Calculated properties

Within r²SCAN, Ag4Ba2Ga3Zn (P-4m2, no. 115) is found to have a Ba 5d partial density of states at the Fermi level per eV per Ba atom of 0.94, an Ag 4d partial density of states at the Fermi level per eV per Ag atom of 0.084, a Zn 3d partial density of states at the Fermi level per eV per Zn atom of 0.008, a Ga 4s partial density of states at the Fermi level per eV per Ga atom of 0.065 and a Ga 4p partial density of states at the Fermi level per eV per Ga atom of 1.16.
Within r²SCAN, PdSZr3 (Cmcm, no. 63) is found to have a Zr 4d partial density of states at the Fermi level per eV per Zr atom of 0.97, a Pd 4d partial density of states at the Fermi level per eV per Pd atom of 0.27 and a S 3p partial density of states at the Fermi level per eV per S atom of 0.054.
Within r²SCAN, C3Hf2Nb2 (C2/m, no. 12) is found to have a Hf 5d partial density of states at the Fermi level per eV per Hf atom of 0.25, a Nb 4d partial density of states at the Fermi level per eV per Nb atom of 0.63 and a C 2p partial density of states at the Fermi level per eV per C atom of 0.085.
Within r²SCAN, In9La11Rh4 (Cmmm, no. 65) is found to have a La 5d partial density of states at the Fermi level per eV per La atom of 0.72, a La 4f partial density of states at the Fermi level per eV per La atom of 0.094, a Rh 4d partial density of states at the Fermi level per eV per Rh atom of 0.33, an In 5s partial density of states at the Fermi level per eV per In atom of 0.024 and an In 5p partial density of states at the Fermi level per eV per In atom of 0.58.
Within r²SCAN, AsPU (P4/nmm, no. 129) is found to have a U 6d partial density of states at the Fermi level per eV per U atom of 0.067, a U 5f partial density of states at the Fermi level per eV per U atom of 0.83, an As 4s partial density of states at the Fermi level per eV per As atom of 0.025, an As 4p partial density of states at the Fermi level per eV per As atom of 0.15 and a P 3p partial density of states at the Fermi level per eV per P atom of 0.054.
Within r²SCAN, CrIn2Rh4Sc (P4/mmm, no. 123) is found to have a Sc 3d partial density of states at the Fermi level per eV per Sc atom of 0.12, a Cr 3d partial density of states at the Fermi level per eV per Cr atom of 1.37, a Rh 4d partial density of states at the Fermi level per eV per Rh atom of 0.53, an In 5s partial density of states at the Fermi level per eV per In atom of 0.008 and an In 5p partial density of states at the Fermi level per eV per In atom of 0.12.
Within r²SCAN, Mg2Rh12P7 (P-6) is found to have a Rh 4d partial density of states at the Fermi level per eV per Rh atom of 0.51 and a P 3p partial density of states at the Fermi level per eV per P atom of 0.19.
LuV2Al20 (Fd-3m) was studied in r²SCAN, where its Lu 5d partial density of states at the Fermi level per eV per Lu atom equals 0.46, its Lu 4f partial density of states at the Fermi level per eV per Lu atom equals 0.004, its V 3d partial density of states at the Fermi level per eV per V atom equals 0.79 and its Al 3p partial density of states at the Fermi level per eV per Al atom equals 0.17.